Calculated properties

Ca$_2$PdPt (space group Fm$\bar{3}$m, no. 225) by r²SCAN => energy above the convex hull 18 meV atom⁻¹, atomisation energy per atom 4.31 eV/atom, N(E$_F$) 0.21 per eV per atom, bare Sommerfeld coefficient 2.00 mJ/(mol K²), calculated density 7.54 g/cm3, SOC-corrected formation energy -0.785 eV/atom
Pd6Pt2Al (space group C2/m) by r²SCAN => energy above the convex hull 39 meV atom⁻¹, atomisation energy per atom 4.68 eV/atom, N(E$_F$) 1.18 per eV per atom, bare Sommerfeld coefficient 25.11 mJ/(mol K²), calculated density 13.15 g/cm3, SOC-corrected formation energy -0.289 eV/atom
TaPd5Zn4 (space group P4/mmm) by r²SCAN => energy above the convex hull 18 meV atom⁻¹, atomisation energy per atom 3.97 eV/atom, N(E$_F$) 0.34 per eV per atom, bare Sommerfeld coefficient 8.0 mJ/(mol K²), calculated density 11.28 g/cm3, SOC-corrected formation energy -0.531 eV/atom
CaMg$_{14}$Zr (space group P4/mmm, no. 123) by r²SCAN => energy above the convex hull 45 meV atom⁻¹, atomisation energy per atom 1.97 eV/atom, N(E$_F$) 0.49 per eV per atom, bare Sommerfeld coefficient 18.6 mJ/(mol K²), calculated density 2.10 g/cm3
Cs$_2$O$_4$Pa (space group I4/mmm, no. 139) by r²SCAN => energy above the convex hull 24 meV atom⁻¹, atomisation energy per atom 5.39 eV/atom, N(E$_F$) 0.24 per eV per atom, bare Sommerfeld coefficient 3.99 mJ/(mol K²), calculated density 6.23 g/cm3, SOC-corrected formation energy -2.706 eV/atom
CoSTe (space group P3m1, no. 156) by r2SCAN+rVV10 => energy above the convex hull 137 meV atom⁻¹, atomisation energy per atom 3.76 eV/atom, N(E$_F$) 0.46 per eV per atom, bare Sommerfeld coefficient 3.24 mJ/(mol K²), calculated density 6.47 g/cm3, SOC-corrected formation energy -0.237 eV/atom
Cr$_2$Mn$_3$V (space group P4/mmm, no. 123) by r²SCAN => energy above the convex hull 0.0 meV atom⁻¹, atomisation energy per atom 3.64 eV/atom, N(E$_F$) 0.46 per eV per atom, bare Sommerfeld coefficient 6.42 mJ/(mol K²), calculated density 6.35 g/cm3
Ir$_3$Nb (space group P6$_3$/mmc, no. 194) by r²SCAN => energy above the convex hull 7 meV atom⁻¹, atomisation energy per atom 7.63 eV/atom, N(E$_F$) 0.35 per eV per atom, bare Sommerfeld coefficient 3.28 mJ/(mol K²), calculated density 18.76 g/cm3, SOC-corrected formation energy -0.672 eV/atom [expt.: Ir3Nb (L12, Pm-3m): density = 18.8 g/cm³]